Computed values

FeS2O6 in P-1 | r2SCAN+U | highest phonon frequency: 1282 cm-1 | highest longitudinal phonon frequency at gamma: 1277 cm-1 | mean phonon frequency: 475 cm-1 | Debye temperature of the mean phonon frequency: 911 K | widest phonon gap: 182 cm-1 | zero point energy: 88.3 meV/atom
orthorhombic BeSeO₃·H₂O in P2₁2₁2₁ | r2SCAN | highest phonon frequency: 3409 cm-1 | highest longitudinal phonon frequency at gamma: 3409 cm-1 | mean phonon frequency: 763 cm-1 | Debye temperature of the mean phonon frequency: 1463 K | widest phonon gap: 1436 cm-1 | zero point energy: 141.8 meV/atom
triclinic strontium palladium vanadium oxide (SrPdVO₅) in P1̄ | r2SCAN | highest phonon frequency: 935 cm-1 | highest longitudinal phonon frequency at gamma: 915 cm-1 | mean phonon frequency: 357 cm-1 | Debye temperature of the mean phonon frequency: 685 K | widest phonon gap: 71 cm-1 | zero point energy: 66.4 meV/atom
Cu2O(AsO4) in Pnnm | r2SCAN (remark: has imaginary modes; may be too low, without LO-TO splitting) | highest phonon frequency: 839 cm-1
C15b Laves phase MgCu₄Sn | r2SCAN | highest phonon frequency: 311 cm-1 | mean phonon frequency: 157 cm-1 | Debye temperature of the mean phonon frequency: 301 K | widest phonon gap: 25 cm-1 | zero point energy: 29.2 meV/atom | isochoric specific heat at 298 K: 0.357 J/(g K)
Fe2VGa in Fm-3m | r2SCAN | highest phonon frequency: 301 cm-1 | mean phonon frequency: 215 cm-1 | Debye temperature of the mean phonon frequency: 413 K | widest phonon gap: 0 cm-1 | zero point energy: 40.0 meV/atom | isochoric specific heat at 298 K: 0.391 J/(g K)
double perovskite Sr₂CaTeO₆ | r2SCAN | highest phonon frequency: 735 cm-1 | highest longitudinal phonon frequency at gamma: 735 cm-1 | mean phonon frequency: 328 cm-1 | Debye temperature of the mean phonon frequency: 628 K | widest phonon gap: 106 cm-1 | zero point energy: 60.9 meV/atom
orthorhombic gadolinium iron oxide (Gd₃FeO₆) in Cmc2₁ | r2SCAN+U | highest phonon frequency: 664 cm-1 | highest longitudinal phonon frequency at gamma: 658 cm-1 | mean phonon frequency: 310 cm-1 | Debye temperature of the mean phonon frequency: 594 K | widest phonon gap: 19 cm-1 | zero point energy: 57.6 meV/atom
tetragonal cadmium manganese telluride (Cd₃Mn₂Te₅) in I4̄m2 | r2SCAN+rVV10 | highest phonon frequency: 203 cm-1 | highest longitudinal phonon frequency at gamma: 203 cm-1
triclinic CuIn₂SeS₃ in P1 | r2SCAN | highest phonon frequency: 320 cm-1 | mean phonon frequency: 173 cm-1 | Debye temperature of the mean phonon frequency: 332 K | widest phonon gap: 50 cm-1 | zero point energy: 32.2 meV/atom | isochoric specific heat at 298 K: 0.347 J/(g K)
cubic barium zirconium sulfide (Ba₆ZrS₈) in Fm3̄m | r2SCAN+rVV10 | highest phonon frequency: 289 cm-1 | mean phonon frequency: 151 cm-1 | Debye temperature of the mean phonon frequency: 290 K | widest phonon gap: 24 cm-1 | zero point energy: 28.1 meV/atom | isochoric specific heat at 298 K: 0.303 J/(g K)
Y3Ga3Cr2O12 in Ia-3d | r2SCAN+U | highest phonon frequency: 748 cm-1 | mean phonon frequency: 376 cm-1 | Debye temperature of the mean phonon frequency: 722 K | widest phonon gap: 0 cm-1 | zero point energy: 70.0 meV/atom | isochoric specific heat at 298 K: 0.484 J/(g K)
CaBe2Ge2-type CeNi₂As₂ | r2SCAN | highest phonon frequency: 261 cm-1 | mean phonon frequency: 155 cm-1 | Debye temperature of the mean phonon frequency: 297 K | widest phonon gap: 0 cm-1 | zero point energy: 28.8 meV/atom | isochoric specific heat at 298 K: 0.291 J/(g K)
tetragonal rhodium tungsten oxide (Rh₂WO₆) in P4₂/mnm | r2SCAN (remark: has imaginary modes; may be too low, without LO-TO splitting) | highest phonon frequency: 826 cm-1
cubic bismuth copper oxide (BiCu₆O₈) in Fm3̄m | r2SCAN (remark: may be too low, without LO-TO splitting) | highest phonon frequency: 557 cm-1
BaMnGaF7 in C2/c | r2SCAN+U | highest phonon frequency: 563 cm-1 | highest longitudinal phonon frequency at gamma: 563 cm-1 | mean phonon frequency: 255 cm-1 | Debye temperature of the mean phonon frequency: 490 K | widest phonon gap: 30 cm-1 | zero point energy: 47.5 meV/atom
monoclinic silver palladium zirconium fluoride (AgPdZr₂F₁₁) in C2/m | r2SCAN (remark: has imaginary modes) | highest phonon frequency: 646 cm-1 | highest longitudinal phonon frequency at gamma: 646 cm-1
layered perovskite Rb₂MgF₄ | r2SCAN | highest phonon frequency: 510 cm-1 | highest longitudinal phonon frequency at gamma: 510 cm-1 | mean phonon frequency: 220 cm-1 | Debye temperature of the mean phonon frequency: 422 K | widest phonon gap: 13 cm-1 | zero point energy: 40.9 meV/atom
olivine Mn₂GeS₄ | r2SCAN | highest phonon frequency: 432 cm-1 | highest longitudinal phonon frequency at gamma: 432 cm-1 | mean phonon frequency: 206 cm-1 | Debye temperature of the mean phonon frequency: 396 K | widest phonon gap: 64 cm-1 | zero point energy: 38.4 meV/atom
orthorhombic La₃BO₃N₂ in Pnma | r2SCAN | highest phonon frequency: 1192 cm-1 | highest longitudinal phonon frequency at gamma: 1192 cm-1 | mean phonon frequency: 363 cm-1 | Debye temperature of the mean phonon frequency: 696 K | widest phonon gap: 170 cm-1 | zero point energy: 67.5 meV/atom
vlodavetsite (Ca₂Al(SO₄)₂ClF₂·4H₂O) | r2SCAN | highest phonon frequency: 3554 cm-1 | highest longitudinal phonon frequency at gamma: 3552 cm-1 | mean phonon frequency: 799 cm-1 | Debye temperature of the mean phonon frequency: 1532 K | widest phonon gap: 1782 cm-1 | zero point energy: 148.5 meV/atom
cubic gold iridium sulfide (AuIr₅S₈) in F4̄3m | r2SCAN | highest phonon frequency: 427 cm-1 | mean phonon frequency: 230 cm-1 | Debye temperature of the mean phonon frequency: 441 K | widest phonon gap: 47 cm-1 | zero point energy: 42.8 meV/atom | isochoric specific heat at 298 K: 0.219 J/(g K)
orthorhombic Y-Co-Al compound Y₂Co₃Al₉ in Cmcm | r2SCAN | highest phonon frequency: 403 cm-1 | mean phonon frequency: 249 cm-1 | Debye temperature of the mean phonon frequency: 477 K | widest phonon gap: 0 cm-1 | zero point energy: 46.3 meV/atom | isochoric specific heat at 298 K: 0.514 J/(g K)
orthorhombic Cs₂P₂Se₆ in Immm | r2SCAN+rVV10 | highest phonon frequency: 522 cm-1 | highest longitudinal phonon frequency at gamma: 522 cm-1 | mean phonon frequency: 160 cm-1 | Debye temperature of the mean phonon frequency: 306 K | widest phonon gap: 118 cm-1 | zero point energy: 29.7 meV/atom
orthorhombic Sr₃Co₂O₅Cl₂ in Imm2 | r2SCAN+U | highest phonon frequency: 729 cm-1 | highest longitudinal phonon frequency at gamma: 722 cm-1 | mean phonon frequency: 250 cm-1 | Debye temperature of the mean phonon frequency: 479 K | widest phonon gap: 60 cm-1 | zero point energy: 46.4 meV/atom
Sr3Te2Se in Immm | r2SCAN+rVV10 | highest phonon frequency: 182 cm-1 | highest longitudinal phonon frequency at gamma: 182 cm-1 | mean phonon frequency: 104 cm-1 | Debye temperature of the mean phonon frequency: 200 K | widest phonon gap: 0 cm-1 | zero point energy: 19.4 meV/atom
weberite-type Na₂NiInF₇ in Pnma | r2SCAN+U | highest phonon frequency: 554 cm-1 | highest longitudinal phonon frequency at gamma: 548 cm-1 | mean phonon frequency: 254 cm-1 | Debye temperature of the mean phonon frequency: 488 K | widest phonon gap: 0 cm-1 | zero point energy: 47.3 meV/atom
monazite-type calcium sulfate | r2SCAN | highest phonon frequency: 1254 cm-1 | highest longitudinal phonon frequency at gamma: 1254 cm-1 | mean phonon frequency: 489 cm-1 | Debye temperature of the mean phonon frequency: 937 K | widest phonon gap: 325 cm-1 | zero point energy: 90.9 meV/atom
monoclinic SrS₄O₁₃ in C2/c | r2SCAN | highest phonon frequency: 1449 cm-1 | highest longitudinal phonon frequency at gamma: 1449 cm-1 | mean phonon frequency: 523 cm-1 | Debye temperature of the mean phonon frequency: 1003 K | widest phonon gap: 124 cm-1 | zero point energy: 97.2 meV/atom
rhombohedral Cs₂Cd(SeO₃)₂ in R3̄m | r2SCAN | highest phonon frequency: 802 cm-1 | highest longitudinal phonon frequency at gamma: 801 cm-1 | mean phonon frequency: 282 cm-1 | Debye temperature of the mean phonon frequency: 541 K | widest phonon gap: 207 cm-1 | zero point energy: 52.4 meV/atom
monoclinic MnTi(PO₄)₂ in P2₁/m | r2SCAN+U | highest phonon frequency: 1297 cm-1 | highest longitudinal phonon frequency at gamma: 1296 cm-1 | mean phonon frequency: 491 cm-1 | Debye temperature of the mean phonon frequency: 943 K | widest phonon gap: 194 cm-1 | zero point energy: 91.4 meV/atom
PtP2 in Pnnm | r2SCAN | highest phonon frequency: 505 cm-1 | mean phonon frequency: 300 cm-1 | Debye temperature of the mean phonon frequency: 575 K | widest phonon gap: 50 cm-1 | zero point energy: 55.8 meV/atom | isochoric specific heat at 298 K: 0.240 J/(g K)